DFT results

ZnSiN2 in R3m by MACE-MPA-0 (machine-learned potential) -> unit cell volume (hexagonal axes, 12 atoms) 130.3 Å³
In1 Na3 Se2 in Pmmm by PET-OMAD-S (machine-learned potential) -> unit-cell volume (6 atoms) 188.3 Å³
Ba5 Bi1 O7 in C2/m by r2SCAN+rVV10 -> volume of the unit cell 1063 Å³, number of atoms in the cell 52, volume per atom 20.45 Å³
zirconium orthosilicate (ZrSiO4) in P-4m2 by LDA -> volume of the unit cell (Z = 1) 58.37 Å³
Co1 Fe6 Mn1 Pt1 Rh1 in P4mm by r²SCAN -> unit-cell volume 126.3 Å³, number of atoms in the cell 10, volume per atom 12.63 Å³
hexagonal FeGe in P6/mmm by PET-OMat-S (machine-learned potential) -> conventional cell volume 86.43 Å³, number of formula units Z 3, volume per atom 14.41 Å³
CaCl2-type platinum(IV) oxide by SevenNet-0 (machine-learned potential) -> conventional cell volume 67.82 Å³, number of formula units Z 2, volume per atom 11.30 Å³
Cd1 N2 Rb1 Y1 in P222 by GGA-PBEsol -> unit cell volume 241.0 Å³, number of formula units Z 2
Bi2Te3 in P-3m1 by r2SCAN+rVV10 -> unit-cell volume (Z = 1) 178.2 Å³
Cr1 Li3 S4 in P-43m by r²SCAN -> volume of the conventional unit cell (8 atoms) 204.9 Å³, volume per atom 25.61 Å³
LiScTiO4 in P2/c by r²SCAN -> unit-cell volume 153.2 Å³, number of formula units Z 2
Cl1 Hg2 P3 in C2/c by GGA-PBEsol -> volume of the conventional unit cell 519.5 Å³, number of atoms in the cell 24, volume per atom 21.65 Å³
Nb1 S4 V1 in Cmmm by PET-OMat-S (machine-learned potential) -> volume of the unit cell 231.8 Å³, number of atoms in the cell 12
Ga5 P3 Sb2 in R3m by r²SCAN -> volume of the unit cell (hexagonal axes) 705.9 Å³, number of formula units Z 3
Al1 Mo4 Sn1 in I422 by r2SCAN+SOC -> unit cell volume 203.0 Å³, number of atoms in the cell 12, volume per atom 16.91 Å³
La2ZnVO6 in R-3 by GGA-PBEsol -> conventional cell volume (hexagonal axes) 354.4 Å³, number of formula units Z 3, volume per atom 11.81 Å³